Simulation summary

Within HSE06+D3, NaMg2BiTe [Pnma] is found to have a total magnetic moment per formula unit of 0.00 μB.